First-principles data

formula, symmetry, theory, result
YLiCs2H6, "Fm-3m, no. 225", BSE on r²SCAN, Li K-edge linear dichroism 0.000 Mb; Bethe-Salpeter exciton binding energy E_b of the first Li 1s absorption peak -0.2 eV
AgBr, "Cmcm, no. 63", r²SCAN, magnetization M 0.00 μ_B/atom